r²SCAN run on rhombohedral Ra4CaHf5O15 [R-3m, rhombohedral], (01-18) surface plane finished: surface energy = 1.22 J/m²